Calculations on Yb2CuS2O14Te2 (space group P-1, No. 2) with r²SCAN+U yield a net spin moment of 0.0 Bohr magnetons per atom.
With LDA (VWN), we obtain for Y2FeAg (space group P4/mmm) a net spin moment of 0.0 Bohr magnetons per atom.
Calculations on SnRb6F12 (space group R-3, No. 148) with r²SCAN yield a net spin moment of 0.1 Bohr magnetons per atom.
Calculations on Fe2MnSi (space group P4/mmm, No. 123) with optPBE-vdW yield a net spin moment of 1.5 Bohr magnetons per atom. Experiment gives Fe2MnSi (L2_1, Fm-3m) a saturation moment per atom of 0.6 μB (5 K, bulk, prepared at 900 C).
With r²SCAN, we obtain for Mn23Lu6 (space group Fm-3m, No. 225) a net spin moment of 1.2 Bohr magnetons per atom. As measured, it has a saturation moment per atom of 0.317 μB.
With r²SCAN, we obtain for CaGe2Bi2 (space group P-1, No. 2) a net spin moment of 0.0 Bohr magnetons per atom.
Calculations on MnKO2 (space group P2/c, No. 13) with HSE yield a net spin moment of 0.0 Bohr magnetons per atom.
Calculations on NaBa6 (space group P-1) with r²SCAN yield a net spin moment of 0.1 Bohr magnetons per atom.
Calculations on pyrochlore dysprosium stannate with r²SCAN (remark: 4f moments left out) yield a net spin moment of 0.0 Bohr magnetons per atom.
With vdW-DF3-opt2, we obtain for Tl2Ge6S7 (space group Cm, No. 8) a net spin moment of 0.0 Bohr magnetons per atom.
With r²SCAN, we obtain for ScTi2Mn9 (space group R-3m) a net spin moment of 0.6 Bohr magnetons per atom.
With r²SCAN, we obtain for ScAsO3 (space group Pnma, No. 62) a net spin moment of 0.0 Bohr magnetons per atom.